Simulation summary

| Formula | Symmetry | System | observed | Functional | Remark | Result |
|---|---|---|---|---|---|---|
| PdCu2Zn5 | I4/mmm | - | - | r2SCAN | - | main component Vzz of the EFG tensor at Cu 1.82 ×10²¹ V/m²; EFG asymmetry (Cu) 0.00; absolute value of eQV_zz/h at the copper nucleus 9.67 MHz; highest nuclear quadrupole resonance frequency of copper 4.84 MHz |
| AgSiBO4 | I-4 | at 600 K | - | r2SCAN | - | 100 × F_cubic/F_harmonic at classical thermal displacements 19; four-phonon scattering as a percentage of all scattering of heat-carrying phonons 16; tunnelling contribution as a percentage of thermal conductivity 14 |
| BaBi2O5 | Cmcm | - | - | r2SCAN+SOC | The undoped crystal's own electrons and holes change the coefficient by 10 μV/K or more up to 10²⁰ per cm³ at 300 K, up to 10²¹ at 600 K and up to 10²¹ at 900 K, and the second set's often at heavier doping and lower temperature too. Those values, of which some even have their sign reversed, hang on the overlap, and on giving electrons and holes the same relaxation time. r2SCAN can close a real gap. HSE06 gives these bands no gap | intrinsic thermopower at 300 K with a scattering rate proportional to the density of states -35 μV/K; intrinsic thermopower at 600 K with a scattering rate proportional to the density of states -38 μV/K; intrinsic thermopower at 900 K with a scattering rate proportional to the density of states -33 μV/K |
| 3C-aluminium nitride | - | - | zone-centre LO phonon = 897 cm⁻¹ (zincblende) | r2SCAN | - | highest Γ-point phonon frequency including LO-TO splitting 911 cm⁻¹; LO(Γ) frequency 911 cm⁻¹ |
| Rh2Co3 | R-3m | - | - | SevenNet-l3i5 (machine-learned potential) | - | bulk modulus B 219 GPa |
| FeGeOTe | P212121 | - | - | r2SCAN | - | average Bader volume of Fe 12.6 Å^3; average Bader volume of Ge 19.8 Å^3; average Bader volume of O 14.8 Å^3; average Bader volume of Te 35.6 Å^3 |
| TaMo3O8 | R-3 | on the lattice of TaRu3O8 | - | HSE06 | - | density of electronic states g(E) within roughly 0.4 eV on either side of the Fermi level 0.145 states/eV per atom; degree of spin polarisation around EF 99.97 % |
| Ba2Sr2InGa3Al4 | I4mm | +4.5% shear strain between [110] and [001] | - | PBEsol | - | density of electronic states g(E) within roughly 0.4 eV on either side of the Fermi level 0.366 states/eV per atom; strain energy 4.156 meV atom⁻¹; shear stress σs 1.099 GPa |